Calculated properties

UB₂O₆ (uranyl metaborate) (#8) by HSE06 hybrid DFT => calculated direct band gap 4.83 eV
TlGeBr3 (Pnma) by HSE06 hybrid DFT => calculated direct band gap 3.05 eV
Pb3GeO5 (P21) by HSE06 hybrid DFT => calculated direct band gap 3.40 eV
Sn₃Sc₂I₈Br₄ (#3) by HSE06 hybrid DFT => calculated direct band gap 2.76 eV
K₃SbS₄ (potassium thioantimonate) (#217) by HSEsol => calculated direct band gap 3.54 eV, calculated E_gap with SO coupling 3.38 eV, volumetric mass density 2.69 g/cm3, E_compound − E_competing phases 7 meV per atom
Rb4BaBi2 (R3m) by HSE06 hybrid DFT => calculated direct band gap 0.85 eV
BeKB₃N₄ (#25) by r2SCAN meta-GGA => calculated direct band gap 3.05 eV
NaAlSe2 (Fdd2) by HSE06 hybrid DFT => calculated direct band gap 3.63 eV